| Formula | Symmetry | Method | Remark | Magnetic moment [μB/formula unit] |
|---|---|---|---|---|
| cubic FeV$_2$O$_4$ (iron vanadium oxide) | #227 | r2SCAN+U | - | 0.00 |
| monoclinic Mo$_{13}$O$_{33}$ (molybdenum oxide) | #5 | HSE06 hybrid DFT | - | 0.00 |
| orthorhombic CdGa$_2$O$_2$ (cadmium gallium oxide) | #36 | r2SCAN meta-GGA | - | 0.00 |
| rhombohedral CsNdTe$_2$ (cesium neodymium telluride) | #166 | HSE06 hybrid DFT | other calculations of this phase find no net moment | 2.98 |
| orthorhombic Li$_3$NpSe$_4$ (lithium neptunium selenide) | #69 | N12 | another spin order may be lower | 2.0 |
| tetragonal La$_2$CoRu$_3$Ga$_4$ intermetallic | #115 | r2SCAN meta-GGA | - | 0.00 |
| triclinic Na$_2$CuFeO$_4$ (sodium copper iron oxide) | #2 | r2SCAN+U | - | 0.00 |
| Mn2RuSi | F-43m | r2SCAN meta-GGA | - | 0.00 |
| trigonal Ba$_4$InSbTe$_4$ | #156 | r2SCAN+rVV10 | - | 0.00 |
| NiFe | P2/m | DFT (PBEsol) | another spin order may be lower | 3.14 |
| orthorhombic Ga$_8$P$_6$Se$_2$S | #20 | HSE06 hybrid DFT | - | 0.00 |
| NaCl-type SrO | - | r2SCAN meta-GGA | - | 0.00 |